Calculated properties

## Ca4ZnSi7 [P-6m2]
r2SCAN meta-GGA results
volume per atom: 20.5 Å^3/atom

## monoclinic ZrO₂, Sbᵢ migration, charge state +5
HSE06 hybrid DFT results
remark: r2SCAN's barrier changed by -0.31 eV from the smaller supercell to the larger, so it may not be converged in the cell's size; r2SCAN's value in the smaller cell, where this and the later corrections are taken, differs from the larger cell's by 0.32 eV; In earlier runs, with structures that HSE06 relaxed itself, its barrier was 2.37 eV, so r2SCAN's may not suit this or the later methods; this method missed its lab check
migration energy Em parallel to [1 0 1]: 2.17 eV